formula; method; result
La0.5Bi0.5ScO3/SrZr0.25Sn0.75O3 on BaSnO3(001); a dielectric-dependent hybrid + spin-orbit coupling; "valence band lineup (La₀.₅Bi₀.₅ScO₃ measured from SrZr₀.₂₅Sn₀.₇₅O₃) 1.146 eV; computed E_g(La₀.₅Bi₀.₅ScO₃) 3.858 eV; computed E_g(SrZr₀.₂₅Sn₀.₇₅O₃) 5.075 eV"
Sr₀.₅Pb₀.₅HfO₃/SrZrO₃ heterojunction, coherently strained to (001)-oriented SrZrO₃; a dielectric-dependent hybrid + spin-orbit coupling; "valence band lineup (Sr₀.₅Pb₀.₅HfO₃ measured from SrZrO₃) 1.197 eV; computed E_g(Sr₀.₅Pb₀.₅HfO₃) 4.297 eV; computed E_g(SrZrO₃) 5.925 eV"
Ge/In₀.₀₆₂₅Ga₀.₉₃₇₅P₀.₆₈₇₅Sb₀.₃₁₂₅ heterojunction, coherently strained to (110)-oriented Ge; HSE06 + spin-orbit coupling; "valence band lineup (Ge measured from In₀.₀₆₂₅Ga₀.₉₃₇₅P₀.₆₈₇₅Sb₀.₃₁₂₅) 0.391 eV; computed E_g(Ge) 0.716 eV"
InAlAs (In fraction 0.4375)/In₀.₅Ga₀.₅As₀.₃₁₂₅P₀.₆₈₇₅ heterojunction, coherently strained to (110)-oriented GaAs; HSE06 + spin-orbit coupling; "valence band lineup (In₀.₄₃₇₅Al₀.₅₆₂₅As measured from In₀.₅Ga₀.₅As₀.₃₁₂₅P₀.₆₈₇₅) 0.134 eV; computed E_g(In₀.₄₃₇₅Al₀.₅₆₂₅As) 1.372 eV; computed E_g(In₀.₅Ga₀.₅As₀.₃₁₂₅P₀.₆₈₇₅) 1.546 eV"